Calculated properties

PBEsol gives MoSi<sub>3</sub>C<sub>4</sub> (P3m1) a cell volume V (8 atoms) of 87.44 Å³. PET-MAD-S 1.6 (machine-learned potential) gives Ag2AuIn (F-43m) a cell volume V (Z = 4) of 295.3 Å³. r2SCAN predicts that Mn3Al9Si (P63/mmc) has a cell volume V of 371.0 Å³ and a number of formula units Z of 2. r2SCAN+rVV10 predicts that LaIrIn2Bi (P4/mmm) has a cell volume V of 143.4 Å³ and a number of formula units Z of 1. SevenNet-0+D3(BJ) (machine-learned potential) gives Cu<sub>2</sub>GeSeS<sub>2</sub> (Cc) a cell volume V of 456.1 Å³, a number of atoms in the cell of 24 and a volume per atom of 19.00 Å³. r2SCAN predicts that Rh<sub>2</sub>CdSn intermetallic (Fm-3m) has a cell volume V of 261.0 Å³ and a number of atoms in the cell of 16. PBE predicts that the lithium strontium hafnium germanide Li<sub>2</sub>SrHfGe<sub>2</sub> (P-62m) has a cell volume V (Z = 3) of 369.3 Å³. PBEsol predicts that KNCO (R3m) has a cell volume V (hexagonal axes) of 236.7 Å³ and a number of atoms in the cell of 12.